DFT results

crystal & space group & theory & remark & result \\
\hline
In-Ag-Sn-Bi compound InAg$_{2}$SnBi & #12 & DFT-PBEsol & - & unit cell volume (Z = 4) 489.7 Å³ \\
Ca6SiGeO2 & Imm2 & DFT-HSE06 & - & volume of the unit cell 418.3 Å³; number of formula units Z 2 \\
scandium iron silicide ScFeSi & #62 & PET-OMat-S (machine-learned potential) & - & unit-cell volume (12 atoms) 176.5 Å³ \\
L12 Pd$_{3}$La & #221 & r2SCANh & - & cell volume V 73.88 Å³; number of formula units Z 1 \\
Mg$_{2}$PSb$_{3}$ & #36 & DFT-r2SCAN & - & conventional cell volume 749.0 Å³; number of formula units Z 4; volume per atom 31.21 Å³ \\
Mo$_{2}$Ta$_{2}$CN & #44 & DFT-r2SCAN & - & conventional cell volume (12 atoms) 152.8 Å³ \\
NbS$_{2}$ (niobium disulfide) & #88 & MACE-MPA-0 (machine-learned potential) & doubtful: it relaxed to a cell whose proportions differ from the given one's by over 8% & unit cell volume 1964 Å³; number of formula units Z 32 \\
InSbS$_{2}$Se & #11 & PET-MAD-S 1.6+D3(BJ) (machine-learned potential) & - & cell volume V 259.1 Å³; number of formula units Z 2 \\